Simulation summary

Crystal, Space group, Case, Functional, Result, experiment
RbMnF4, P21/c, at 300 K, r2SCAN+U, upper cut-off frequency enclosing 50% of the integrated spectral thermal conductivity κ(ω) for 100 nm grains 67 cm⁻¹; upper cut-off frequency enclosing 90% of the integrated spectral thermal conductivity κ(ω) for 100 nm grains 562 cm⁻¹, -
V6O13, C2/m, -, optB86b-vdW, ΔH_f -2.5 eV atom⁻¹, formation enthalpy = -1062 kcal/mol (298 K)
Pt₂ScO₆, No. 162, -, r²SCAN, G-modulus 73.1 GPa; E 194 GPa; Poisson's ratio (μ) 0.33; ρ 8.62 g cm⁻³; incompressibility K 174 GPa; elastic anisotropy (universal index) 0.64, -
C₁₂H₁₂CdI₂N₆, No. 2, -, r2SCAN+rVV10, calculated min. direct gap (incl. SOC) 1.55 eV, -